DFT results

| Formula | Space group | Functional | Result |
|---|---|---|---|
| Ca2GaMoO6 | No. 14 | r²SCAN+U | unit cell volume (Z = 2) 226.4 Å³ |
| Ag2FeO4 | No. 62 | r²SCAN+U | unit cell volume (Z = 4) 355.0 Å³; volume per atom 12.68 Å³ |
| PbZnSe2 | No. 31 | PET-OMAD-S (machine-learned potential) | unit cell volume 213.8 Å³; number of atoms in the cell 8; volume per atom 26.72 Å³ |
| Ga2Se2Te | No. 166 | r²SCAN+rVV10 | unit cell volume (hexagonal axes, 15 atoms) 354.0 Å³ |
| LaZr7Si8 | Cm | GGA-PBEsol | unit cell volume 581.8 Å³; number of formula units Z 2 |
| Zr2TiN3 | No. 71 | r²SCAN | unit cell volume 135.4 Å³; number of formula units Z 2; volume per atom 11.28 Å³ |
| iron monoboride (FeB) | No. 141 | GGA-PBE | unit cell volume (16 atoms) 128.1 Å³ |
| strontium subnitride (Sr2N) | No. 166 | r²SCAN+rVV10 | unit cell volume (hexagonal axes) 265.1 Å³; number of atoms in the cell 9 |
| BaCa2P2 | No. 164 | WC | unit cell volume (5 atoms) 150.0 Å³; volume per atom 30.00 Å³ |
| Zr3NbRu | No. 160 | GGA-PBEsol | unit cell volume (hexagonal axes) 282.7 Å³; number of formula units Z 3; volume per atom 18.84 Å³ |
| Hf4CoAl | No. 97 | AM05 | unit cell volume 220.1 Å³; number of formula units Z 2 |
| SnPb3S2Se2 | No. 8 | r²SCAN | unit cell volume 442.9 Å³; number of formula units Z 2 |